Crystal	Symmetry	lab value	Method	Result
Sc5MgSn3	P63/mcm	-	r2SCAN	convex hull distance ΔE_hull 60 meV atom⁻¹; cohesive energy (E_coh) 4.12 eV atom⁻¹; electronic density of states at the Fermi level N(EF) 0.60 per eV per atom; band value of the electronic specific heat coefficient 12.78 mJ/(mol K²); mass per unit volume 4.96 g/cm^3; energy of formation including the spin-orbit interaction -0.610 eV atom⁻¹
Ta6MoFe5	Cmmm	-	r2SCAN	convex hull distance ΔE_hull 61 meV atom⁻¹; cohesive energy (E_coh) 6.44 eV atom⁻¹; electronic density of states at the Fermi level N(EF) 0.68 per eV per atom; band value of the electronic specific heat coefficient 19.1 mJ/(mol K²); mass per unit volume 13.72 g/cm^3; energy of formation including the spin-orbit interaction -0.063 eV atom⁻¹
MnNiGe	P-62m, No. 189	-	r2SCAN	convex hull distance ΔE_hull 0.0 meV atom⁻¹; cohesive energy (E_coh) 4.25 eV atom⁻¹; electronic density of states at the Fermi level N(EF) 0.49 per eV per atom; band value of the electronic specific heat coefficient 3.45 mJ/(mol K²); mass per unit volume 7.78 g/cm^3
RhPd2Al2	Cmmm, No. 65	-	r2SCAN	convex hull distance ΔE_hull 70 meV atom⁻¹; cohesive energy (E_coh) 5.06 eV atom⁻¹; electronic density of states at the Fermi level N(EF) 0.17 per eV per atom; band value of the electronic specific heat coefficient 2.00 mJ/(mol K²); mass per unit volume 8.55 g/cm^3
Ca2Ir4Ge3As	P-4m2, No. 115	-	r2SCAN	convex hull distance ΔE_hull 49 meV atom⁻¹; cohesive energy (E_coh) 5.40 eV atom⁻¹; electronic density of states at the Fermi level N(EF) 0.41 per eV per atom; band value of the electronic specific heat coefficient 9.7 mJ/(mol K²); mass per unit volume 10.52 g/cm^3; energy of formation including the spin-orbit interaction -0.669 eV atom⁻¹
Ca2InBi5	I4/mmm	-	r²SCAN+rVV10	convex hull distance ΔE_hull 78 meV atom⁻¹; cohesive energy (E_coh) 2.91 eV atom⁻¹; electronic density of states at the Fermi level N(EF) 0.48 per eV per atom; band value of the electronic specific heat coefficient 9.12 mJ/(mol K²); mass per unit volume 8.71 g/cm^3; energy of formation including the spin-orbit interaction -0.429 eV atom⁻¹
CoTeI	Pmmn, No. 59	-	r²SCAN+rVV10	convex hull distance ΔE_hull 81 meV atom⁻¹; cohesive energy (E_coh) 3.13 eV atom⁻¹; electronic density of states at the Fermi level N(EF) 0.28 per eV per atom; band value of the electronic specific heat coefficient 1.98 mJ/(mol K²); mass per unit volume 6.61 g/cm^3; energy of formation including the spin-orbit interaction -0.139 eV atom⁻¹
UTe2Br	C2/m	-	r²SCAN+rVV10	convex hull distance ΔE_hull 145 meV atom⁻¹; cohesive energy (E_coh) 4.11 eV atom⁻¹; electronic density of states at the Fermi level N(EF) 0.34 per eV per atom; band value of the electronic specific heat coefficient 3.24 mJ/(mol K²); mass per unit volume 7.30 g/cm^3; energy of formation including the spin-orbit interaction -1.003 eV atom⁻¹
CuAuZn4	C2/m, No. 12	-	r2SCAN	convex hull distance ΔE_hull 80 meV atom⁻¹; cohesive energy (E_coh) 2.28 eV atom⁻¹; electronic density of states at the Fermi level N(EF) 0.29 per eV per atom; band value of the electronic specific heat coefficient 4.14 mJ/(mol K²); mass per unit volume 9.55 g/cm^3; energy of formation including the spin-orbit interaction -0.088 eV atom⁻¹
Pd2CrTe6	C2/m, No. 12	-	r²SCAN+rVV10	convex hull distance ΔE_hull 48 meV atom⁻¹; cohesive energy (E_coh) 3.39 eV atom⁻¹; electronic density of states at the Fermi level N(EF) 0.32 per eV per atom; band value of the electronic specific heat coefficient 6.84 mJ/(mol K²); mass per unit volume 7.08 g/cm^3; energy of formation including the spin-orbit interaction -0.316 eV atom⁻¹
AgMn7O12	Im-3, No. 204	-	r²SCAN+U	convex hull distance ΔE_hull 33 meV atom⁻¹; electronic density of states at the Fermi level N(EF) 0.19 per eV per atom; band value of the electronic specific heat coefficient 9.2 mJ/(mol K²); mass per unit volume 5.73 g/cm^3
Ca3Pt8As	R3m, No. 160	-	r2SCAN	convex hull distance ΔE_hull 65 meV atom⁻¹; cohesive energy (E_coh) 5.35 eV atom⁻¹; electronic density of states at the Fermi level N(EF) 0.44 per eV per atom; band value of the electronic specific heat coefficient 12.4 mJ/(mol K²); mass per unit volume 12.87 g/cm^3; energy of formation including the spin-orbit interaction -0.776 eV atom⁻¹
La4PtAgAu2	R-3m	-	r2SCAN	convex hull distance ΔE_hull 60 meV atom⁻¹; cohesive energy (E_coh) 4.68 eV atom⁻¹; electronic density of states at the Fermi level N(EF) 0.86 per eV per atom; band value of the electronic specific heat coefficient 16.16 mJ/(mol K²); mass per unit volume 9.84 g/cm^3; energy of formation including the spin-orbit interaction -0.789 eV atom⁻¹
CoSi2	Cmce, No. 64	CoSi2 (Fm-3m): cohesive energy 341.1 kcal/mol (latent heat of sublimation), Sommerfeld coefficient 3.69 mJ/(mol K²) (low-temperature specific heat), density 4.9 g/cm³ (300 K)	r2SCAN	convex hull distance ΔE_hull 61 meV atom⁻¹; cohesive energy (E_coh) 5.03 eV atom⁻¹; electronic density of states at the Fermi level N(EF) 0.22 per eV per atom; band value of the electronic specific heat coefficient 1.56 mJ/(mol K²); mass per unit volume 5.21 g/cm^3
MnAs4	C2/m, No. 12	-	r2SCAN	convex hull distance ΔE_hull 74 meV atom⁻¹; cohesive energy (E_coh) 3.05 eV atom⁻¹; electronic density of states at the Fermi level N(EF) 0.35 per eV per atom; band value of the electronic specific heat coefficient 4.10 mJ/(mol K²); mass per unit volume 5.47 g/cm^3
Sc2Co2Ga	Immm, No. 71	-	r2SCAN	convex hull distance ΔE_hull 62 meV atom⁻¹; cohesive energy (E_coh) 4.47 eV atom⁻¹; electronic density of states at the Fermi level N(EF) 0.57 per eV per atom; band value of the electronic specific heat coefficient 6.70 mJ/(mol K²); mass per unit volume 5.87 g/cm^3